Computed values

compound, symmetry, system, method, result
Hf3ZrO8, "I-42m, #121", absolute temperature 300 K, r²SCAN, "κL,a 3.3 W m-1 K-1; LTC along the b-axis 3.3 W m-1 K-1; κL,c 2.9 W m-1 K-1"
Zn2AuGaTe4, I-42m, at 300 K, r2SCAN+rVV10, lattice contribution to the thermal conductivity 1.6 W m-1 K-1; isotope-pure lattice thermal conductivity (LTC) 1.6 W m-1 K-1; polycrystalline lattice thermal conductivity (100 nm grain size) 1.0 W m-1 K-1; phonon thermal diffusivity 1.2 mm²/s; volumetric heat capacity at constant volume 1.39 MJ/(m³ K); heat-capacity-weighted relative anharmonic linewidth (% of phonon frequency) 3.3
Sb2O5, "C2/c, #15", absolute temperature 600 K, r²SCAN, "κL,a 6.5 W m-1 K-1; LTC along the b-axis 7.7 W m-1 K-1; κL,c 9.1 W m-1 K-1"
FeOsO4, "I4_1md, #109", absolute temperature 300 K, r2SCAN+U, "κL,a 16 W m-1 K-1; LTC along the b-axis 16 W m-1 K-1; κL,c 17 W m-1 K-1"